Crystal & Symmetry & Theory & Result \\
\hline
tetragonal ScMoN₃ & P4mm & PET-OMat-S (machine-learned potential) & unit-cell volume (Z = 1) 67.16 Å³; volume per atom 13.43 Å³ \\
monoclinic InSeO₃F & P2₁/m & r²SCAN+D3(BJ)-ATM & cell volume V (Z = 2) 178.8 Å³ \\
tetragonal NbW₂Au₃ & P4/mmm & PET-OMat-S (machine-learned potential) & unit-cell volume 101.8 Å³; number of formula units Z 1; volume per atom 16.97 Å³ \\
tetragonal ZrNi₂P₂ & I4/mmm & MACE-MPA-0 (machine-learned potential) & conventional cell volume (10 atoms) 131.0 Å³ \\